TPSS predicts that cubic ScSn2TaO6 (No. 225) has an average volume per atom of 13 Å³/atom.

r2SCAN+rVV10 predicts that AgAu6Zn2Al (P4/mmm) has an average volume per atom of 16 Å³/atom.

r²SCAN gives PtAsP (P213) an average volume per atom of 17 Å³/atom.

r²SCAN predicts that TiFe2In (P4/mmm) (remark: doubtful: it relaxed to a cell whose proportions differ from the given one's by over 8%) has an average volume per atom of 15 Å³/atom.